First-principles data

InCl2 (indium(II) chloride) in #52
functional: r2SCAN+rVV10
calculated energy band gap: 2.78 eV

Al4NAs3 in Amm2, +0.5% biaxial strain in the (001) plane
functional: DFT-r2SCAN
E(ε) − E(0): 0.356 meV/atom
average in-plane stress (tensile positive): 0.591 GPa

La3ONS2 in #12, vacant nitrogen site (Va_N)
functional: DFT-HSE06
remark: further charges may be stable
(3+/2+) CTL above the VBM: 1.40 eV
(3+/2+) CTL below the CBM: 1.52 eV
(2+/+) CTL above the VBM: 2.37 eV
(2+/+) CTL below the CBM: 0.56 eV

Ba3LaScS6 in #167
functional: r2SCAN+rVV10
single-crystal elastic constant C11: 88.9 GPa
single-crystal elastic constant C12: 33.2 GPa
single-crystal elastic constant C13: 29.8 GPa
single-crystal elastic constant C33: 129 GPa
single-crystal elastic constant C44: 33.8 GPa
single-crystal elastic constant C14: 2.9 GPa

Bi5Cu4S10 in #12, gap: HSE06
functional: r2SCAN, with independent particles
layer thickness d (OD = 3, λ = 193 nm): 57 nm
film refractive index at 193 nm: 1.55
Im(ñ) of the film at 193 nm: 1.91

CsRbSiTeSeS in #12
functional: r2SCAN+rVV10
effective mass of holes in the b direction: 0.96 m_e
valence-band hole effective mass at an angle of 13° to the reciprocal axis c*: 1.3 m_e
hole effective mass at 13° from the a axis: 2.8 m_e

Li2ThSnS4 in #10
functional: DFT-r2SCAN
energy above the hull (EAH): 83 meV/atom
E_coh: 4.50 eV atom⁻¹
mass density: 4.59 g cm⁻³
DFT+SOC formation energy: -1.470 eV atom⁻¹

K2NaThF8 in #47
functional: DFT-r2SCAN
total magnetic moment per atom: 0.08 μ_B/atom